Computed values

According to r2SCAN, ordered W1.5Mo1.5Pt (#115) (+1.2% (001) biaxial strain) has a density of states within about 0.2 eV of the Fermi level of 0.770 states/eV per atom, an energy relative to the unstrained cell of 4.010 meV/atom and a mean in-plane stress, positive in tension of 3.576 GPa.
According to vdW-DF-C09, Mg4AlSn (#123) has a density of states within about 0.2 eV of the Fermi level of 0.347 states/eV per atom.
According to HSE06, Hf2TiVN (#123) (using the Hf2TiTaN cell parameters) has a density of states within about 0.2 eV of the Fermi level of 0.382 states/eV per atom, a spin polarisation near the Fermi level of -17.03 % and a largest spin moment on one atom of 2.626 μB.
At the rVV10 level, a 2D form of ZrNbSe4 (#10) (1-layer-thick film) shows a density of states within about 0.2 eV of the Fermi level of 0.480 states/eV per atom.
According to r2SCAN, TaNi5 (P-62m) has a density of states within about 0.2 eV of the Fermi level of 0.756 states/eV per atom.
At the r2SCAN+SOC level, W2MoSi2 (#127) (remark: doubtful) shows a density of states within about 0.2 eV of the Fermi level of 0.467 states/eV per atom.
At the HSE06 level, nickel digermanide (#140) shows a density of states within about 0.2 eV of the Fermi level of 0.335 states/eV per atom.
According to optPBE-vdW, the (110) surface plane of Ta8Ni (#139) (film thickness 6.7 Å) has a density of states within about 0.2 eV of the Fermi level of 1.251 states/eV per atom.
At the r2SCAN level, HfNi5 (#65) (+1.5% (100) biaxial strain) (remark: doubtful: the average over energy may be far from the value at the Fermi level itself, and can even change the other way) shows a density of states within about 0.2 eV of the Fermi level of 1.004 states/eV per atom.
According to SCAN, ScNb2Mn3 (#123) (at a pressure of 4 GPa) (remark: doubtful: the cells may be in different spin or electronic states, so their differences needn't come from the stated change) has a density of states within about 0.2 eV of the Fermi level of 0.988 states/eV per atom, a spin polarisation near the Fermi level of -39.96 % and a largest spin moment on one atom of 3.166 μB.
According to HSE06, Zn3Al (I4/mmm) has a density of states within about 0.2 eV of the Fermi level of 0.260 states/eV per atom and a mean Fermi velocity of 16.45 10⁵ m/s.
According to PBEsol, the (100) surface plane of Ca3Ga2Ge2 (#71) (film thickness 10.1 Å) has a density of states within about 0.2 eV of the Fermi level of 0.750 states/eV per atom.
At the LDA level, ZrVC (#12) shows a density of states within about 0.2 eV of the Fermi level of 0.771 states/eV per atom.
At the LDA level, TiRuPtAl (I-4m2) shows a density of states within about 0.2 eV of the Fermi level of 0.290 states/eV per atom and a mean Fermi velocity of 5.881 10⁵ m/s.
According to SCAN, VCu3 (#221) (using the VIr3 cell parameters) has a density of states within about 0.2 eV of the Fermi level of 0.597 states/eV per atom, a mean Fermi velocity of 3.620 10⁵ m/s, a spin polarisation near the Fermi level of 8.16 % and a largest spin moment on one atom of 2.385 μB.
At the TPSS level, Hf2Ti2BiSb (#107) shows a density of states within about 0.2 eV of the Fermi level of 0.631 states/eV per atom.
At the WC level, HfTi3Ge4 (Pmmm) (on the lattice of HfTi3Si4) shows a density of states within about 0.2 eV of the Fermi level of 0.488 states/eV per atom.
At the HSE06 level, La2Rh4FeAs3 (#115) shows a density of states within about 0.2 eV of the Fermi level of 0.326 states/eV per atom.
According to r2SCAN, Nb4N5 (#87) (+1.5% axial strain in the [100] direction) has a density of states within about 0.2 eV of the Fermi level of 0.214 states/eV per atom, an energy relative to the unstrained cell of 3.688 meV/atom and a uniaxial stress, positive in tension of 6.788 GPa.
According to HSE06, TiNi2 (#63) (+1% axial strain in the [010] direction) (remark: doubtful: the average over energy may be far from the value at the Fermi level itself, and can even change the other way) has a density of states within about 0.2 eV of the Fermi level of 0.536 states/eV per atom.
At the HSE06 level, PdPt2NiGe2 (P3m1) (at 1.5 GPa) shows a density of states within about 0.2 eV of the Fermi level of 0.252 states/eV per atom.
At the r2SCAN level, PtPd7 (#65) (+3% axial strain in the [001] direction) shows a density of states within about 0.2 eV of the Fermi level of 2.000 states/eV per atom, an energy relative to the unstrained cell of 3.326 meV/atom and a uniaxial stress, positive in tension of 2.623 GPa.
According to TM, AuCu4In (F-43m) has a density of states within about 0.2 eV of the Fermi level of 0.405 states/eV per atom.
According to AM05, YZn2Ge (P4/mmm) has a density of states within about 0.2 eV of the Fermi level of 0.286 states/eV per atom and a mean Fermi velocity of 8.930 10⁵ m/s.